Computed values

Sr<sub>4</sub>ZnS<sub>5</sub> [I4/mmm, #139] | r2SCANh | cell volume V: 512.1 Å³ | number of formula units Z: 2
AgAu3C4N4S4 [P1] | DFT (PBEsol) | unit cell volume: 301.2 Å³ | number of formula units Z: 1
LuAlO<sub>3</sub> [R3c, #161] | DFT (PBE) | unit cell volume (hexagonal axes): 312.0 Å³ | number of atoms in the cell: 30
Sc2MnAl3 [P63/mmc] | DFT (r2SCAN) | unit cell volume: 212.9 Å³ | number of atoms in the cell: 12
Ag<sub>3</sub>SF<sub>2</sub> [Immm, #71] | DFT (r2SCAN) | unit cell volume: 191.0 Å³ | number of atoms in the cell: 12
Zn<sub>5</sub>Se<sub>2</sub>Te<sub>3</sub> [Cm, #8] | Stillinger-Weber (force field) | volume of the conventional unit cell (20 atoms): 522.1 Å³ | volume per atom: 26.10 Å³
InCu<sub>7</sub>O<sub>4</sub> [P2/m, #10] | PBE+D3(BJ) | cell volume V (12 atoms): 170.1 Å³ | volume per atom: 14.18 Å³
KAcSiSe<sub>4</sub> [P2<sub>1</sub>/m, #11] | r2SCAN+rVV10 | unit cell volume: 414.7 Å³ | number of atoms in the cell: 14